r2SCAN predicts that SnGa3Ni4Sr2 [P-4m2, no. 115] has a distance to the convex hull of 118 meV/atom, a cohesive energy of 3.78 eV atom⁻¹, a DOS at the Fermi level of 0.56 per eV per atom, a γ_band of 13.1 mJ/(mol K²), a ρ_calc of 6.68 g/cm³ and an energy of formation including the spin-orbit interaction of -0.378 eV atom⁻¹.

r2SCAN predicts that ZnMn2Cr [Fm-3m, no. 225] has a distance to the convex hull of 0.0 meV/atom, a cohesive energy of 2.93 eV atom⁻¹, a DOS at the Fermi level of 0.44 per eV per atom, a γ_band of 4.12 mJ/(mol K²) and a ρ_calc of 6.63 g/cm³.